DFT results

formula, symmetry, case, theory, formation energy of the unrelaxed defect [eV], change in net magnetic moment [Bohr magnetons]
zinc-blende aluminum arsenide, -, "V_As^× defect, As-rich limit", DFT (r2SCAN), 5.03, 1
strontium gallium arsenide SrGa2As2, P2/m, "V_Sr^× defect, Wyckoff position 1g (0.5, 0, 0.5), Sr-rich limit", DFT (r2SCAN), 3.19, 0.0